Ge1 Se2 (space group Fdd2), hole transport; HSE06+SOC; largest ratio of power factor to scattering time at 300 K 7.7 ×10¹⁰ W/(m K² s); largest ratio of power factor to scattering time at 600 K 9.8 ×10¹⁰ W/(m K² s); largest ratio of power factor to scattering time at 900 K 12 ×10¹⁰ W/(m K² s)
CsLuCdTe3 (space group Cmcm), holes; HSE06+SOC; largest ratio of power factor to scattering time at 300 K 4.0 ×10¹⁰ W/(m K² s); largest ratio of power factor to scattering time at 600 K 10 ×10¹⁰ W/(m K² s); largest ratio of power factor to scattering time at 900 K 17 ×10¹⁰ W/(m K² s)
Ba3TeS2 (space group P-3m1), electrons; HSE06+SOC; largest ratio of power factor to scattering time at 300 K 10 ×10¹⁰ W/(m K² s); largest ratio of power factor to scattering time at 600 K 29 ×10¹⁰ W/(m K² s); largest ratio of power factor to scattering time at 900 K 50 ×10¹⁰ W/(m K² s)
Ag1 Au1 O4 Y2 (space group P-6m2), electrons in the conduction band; HSE06+SOC; largest ratio of power factor to scattering time at 300 K 6.4 ×10¹⁰ W/(m K² s); largest ratio of power factor to scattering time at 600 K 17 ×10¹⁰ W/(m K² s); largest ratio of power factor to scattering time at 900 K 27 ×10¹⁰ W/(m K² s)
Al2 Ca5 Sb6 (space group Pbam), electrons in the conduction band; HSE06+SOC; largest ratio of power factor to scattering time at 300 K 8.0 ×10¹⁰ W/(m K² s); largest ratio of power factor to scattering time at 600 K 14 ×10¹⁰ W/(m K² s); largest ratio of power factor to scattering time at 900 K 18 ×10¹⁰ W/(m K² s)
Cu2WO4 (space group P-1), electrons; HSE06+SOC (remark: The electrons are so heavy that they may hop rather than move in bands, which the calculation assumes); largest ratio of power factor to scattering time at 300 K 7.0 ×10¹⁰ W/(m K² s); largest ratio of power factor to scattering time at 600 K 9.9 ×10¹⁰ W/(m K² s); largest ratio of power factor to scattering time at 900 K 11 ×10¹⁰ W/(m K² s)
Cl2 Hg1 O2 Pb2 (space group C2/m), hole transport; r2SCAN+SOC; peak thermoelectric power factor per relaxation time at 300 K for a thermopower magnitude of 100 μV/K or more 4.8 ×10¹⁰ W/(m K² s)
Cu2 Mg1 Se4 Si1 (space group Pmn21), electrons in the conduction band; r2SCAN+SOC; peak thermoelectric power factor per relaxation time at 300 K for a thermopower magnitude of 100 μV/K or more 1.6 ×10¹⁰ W/(m K² s); peak thermoelectric power factor per relaxation time at 600 K for a thermopower magnitude of 100 μV/K or more 5.4 ×10¹⁰ W/(m K² s)
ordered Ba0.75Sr0.25O (space group Cmmm), hole transport; r2SCAN+SOC; largest ratio of power factor to scattering time at 300 K 15 ×10¹⁰ W/(m K² s); largest ratio of power factor to scattering time at 600 K 51 ×10¹⁰ W/(m K² s); largest ratio of power factor to scattering time at 900 K 85 ×10¹⁰ W/(m K² s)
Ca7 N9 Nb1 Si2 (space group P21/m), hole transport; r2SCAN+SOC; largest ratio of power factor to scattering time at 300 K 10 ×10¹⁰ W/(m K² s); largest ratio of power factor to scattering time at 600 K 19 ×10¹⁰ W/(m K² s); largest ratio of power factor to scattering time at 900 K 21 ×10¹⁰ W/(m K² s)
In2 S3 (space group I41md), electrons in the conduction band; HSE06+SOC; largest ratio of power factor to scattering time at 300 K 2.2 ×10¹⁰ W/(m K² s); largest ratio of power factor to scattering time at 600 K 6.0 ×10¹⁰ W/(m K² s); largest ratio of power factor to scattering time at 900 K 11 ×10¹⁰ W/(m K² s)
F1 Ga1 Mo1 O4 (space group P4/nmm), hole transport; HSE06+SOC; peak thermoelectric power factor per relaxation time at 300 K for a thermopower magnitude of 100 μV/K or more 6.4 ×10¹⁰ W/(m K² s)
As2 O8 Sr1 Zr1 (space group C2/m), hole transport; r2SCAN+SOC; largest ratio of power factor to scattering time at 300 K 14 ×10¹⁰ W/(m K² s); largest ratio of power factor to scattering time at 600 K 20 ×10¹⁰ W/(m K² s); largest ratio of power factor to scattering time at 900 K 24 ×10¹⁰ W/(m K² s)
C12H8FeN10 (space group C2/m), electrons; HSE06+SOC (remark: The electrons are so heavy that they may hop rather than move in bands, which the calculation assumes); largest ratio of power factor to scattering time at 300 K 6.7 ×10¹⁰ W/(m K² s); largest ratio of power factor to scattering time at 600 K 6.9 ×10¹⁰ W/(m K² s); largest ratio of power factor to scattering time at 900 K 6.4 ×10¹⁰ W/(m K² s)
O2 Sc2 Se1 (space group P63/mmc), electrons in the conduction band; HSE06+SOC; largest ratio of power factor to scattering time at 300 K 7.1 ×10¹⁰ W/(m K² s); largest ratio of power factor to scattering time at 600 K 20 ×10¹⁰ W/(m K² s); largest ratio of power factor to scattering time at 900 K 34 ×10¹⁰ W/(m K² s)
Os1 Si1 Zr1 (space group Pnma), electrons in the conduction band; r2SCAN+SOC (remark: The undoped crystal's own electrons and holes change the coefficient by 10 μV/K or more up to 10²¹ per cm³ at 300 K, up to 10²¹ at 600 K and up to 10²¹ at 900 K, and the second set's often at heavier doping and lower temperature too. Those values, of which some even have their sign reversed, hang on the overlap, and on giving electrons and holes the same relaxation time. HSE06 gives these bands a gap of 0.02 eV); largest ratio of power factor to scattering time at 300 K 16 ×10¹⁰ W/(m K² s); largest ratio of power factor to scattering time at 600 K 30 ×10¹⁰ W/(m K² s); largest ratio of power factor to scattering time at 900 K 28 ×10¹⁰ W/(m K² s)